Computed values

Compound, Symmetry, Theory, Remark, Result
SnSb4As3, R3m, r²SCAN, -, volume of the unit cell (hexagonal axes) 666.2 Å³; number of formula units Z 3; volume per atom 27.76 Å³
ScIn2AlN4, Cm, GGA-PBE, -, unit cell volume 227.5 Å³; number of formula units Z 2; volume per atom 14.22 Å³
HTiS2, Cmcm, PET-OMat-S (machine-learned potential), -, volume of the unit cell (16 atoms) 245.5 Å³
NaZrTcH6, P4/nmm, r²SCAN, -, unit cell volume (Z = 2) 169.9 Å³
CsI2Cl, R-3m, GGA-PBEsol, -, "unit cell volume (hexagonal axes, Z = 3) 505.3 Å³"
LiRhS2, P3m1, r2SCANh, -, unit cell volume (4 atoms) 67.84 Å³
Sr2LaFeO6, Fm-3m, r2SCANh, not the ground state, unit cell volume (40 atoms) 562.5 Å³; volume per atom 14.06 Å³
Rh2AsBi, P21/c, PET-OMat-S (machine-learned potential), -, cell volume 302.4 Å³; number of formula units Z 4
AlVO3, Pnma, r2SCAN+U, -, volume of the unit cell (20 atoms) 177.8 Å³
ZrMnPt2, Pmmm, PET-OMat-S (machine-learned potential), not the ground state, volume of the unit cell 64.10 Å³; number of formula units Z 1
WZrTa2Ge2, I4mm, GGA-PBEsol, -, volume of the unit cell (Z = 2) 206.4 Å³; volume per atom 17.20 Å³
MoWIr4Ga2, P4/mmm, GGA-PBEsol, -, unit-cell volume (8 atoms) 113.7 Å³
N (elemental nitrogen), P6_3/mmc, LDA, -, unit cell volume (4 atoms) 71.71 Å³; volume per atom 17.93 Å³
Ca5Ni17Ge8, Amm2, r²SCAN, -, cell volume V (Z = 2) 889.2 Å³; volume per atom 14.82 Å³
TaSn, I4/mmm, r²SCAN, -, volume of the conventional unit cell (8 atoms) 179.3 Å³
Cs2PbCdBr6, Pmm2, GGA-PBE, -, unit cell volume 383.9 Å³; number of formula units Z 1
La2AlGaO6, R-3, HSE, -, cell volume (hexagonal axes) 338.5 Å³; number of atoms in the cell 30; volume per atom 11.28 Å³
Y2AuMg, Fm-3m, mBEEF, -, conventional cell volume (16 atoms) 395.4 Å³
MnFeCoNi, Pmmm, GGA-PBEsol, -, volume of the unit cell (Z = 1) 45.52 Å³; volume per atom 11.38 Å³
Zr6CoSb2, P-62m, GGA-PBE, -, volume of the unit cell (Z = 1) 191.8 Å³; volume per atom 21.31 Å³
CeRu2P2, I4/mmm, SevenNet-l3i5 (machine-learned potential), -, conventional cell volume (10 atoms) 161.5 Å³
NiAgAl2, R3m, HSE, -, "unit cell volume (hexagonal axes, 12 atoms) 178.1 Å³"
In4BiP3, P-43m, PET-OMAD-S (machine-learned potential), -, unit cell volume (8 atoms) 225.0 Å³
NiSi2, Fm-3m, GGA-PBE, -, unit-cell volume 161.3 Å³; number of formula units Z 4